Hg2GeF6 (space group C2/m); r²SCAN+rVV10; ρ_calc: 7.22 g cm⁻³; crystal binding energy relative to isolated atoms: 3.32 eV/atom
KSbN2O8 (space group R-3); WC; directionally averaged hole effective mass (harmonic mean): 2.740 m₀
BeMoN₂ (space group P6₃/mmc, hexagonal); DFT-r2SCAN; ΔEf: -0.73 eV/atom
HfZrC₂O₈ (space group I-4m2, tetragonal), pressure: 6 GPa; HSE06@PBE; computed min. direct gap: 7.067 eV
Ni₂TiO₄ (space group Fd-3m, cubic), transition: Curie; r²SCAN+U fit to orders; Curie-Weiss temperature from energy mapping: 14 K
W₇Ta (space group Pm-3, cubic); DFT-r2SCAN (remark: without LO-TO splitting); highest-frequency Γ mode without LO–TO splitting: 239 1/cm
LaMnO₃ (space group Im-3, cubic); DFT-r2SCAN; net magnetization: 0.80 μB per atom
TmCuO3 (space group P63/mmc); DFT-HSE06 (remark: 4f levels left out); computed band gap: 0.00 eV
MoPd₃ (space group I4/mmm, tetragonal); DFT-r2SCAN; lowest optical phonon frequency at Γ (imaginary shown as negative): 138.3 1/cm
L12 TaRh₃; DFT-r2SCAN; density of states N(E) averaged over approximately EF ± 0.2 eV: 0.504 states/eV per atom; mean Fermi speed: 5.470 10⁵ m/s
Y₃Sc₃CoPd₂ (space group P-62m, hexagonal); DFT-PBE; atomic volume: 22.4 Å³/atom
Ga₂SbN (space group P-4m2, tetragonal); DFT-PBEsol; density of states N(E) averaged over approximately EF ± 0.4 eV: 0.419 states/eV per atom; ω_max(Γ) of the simulation cell: 461.1 1/cm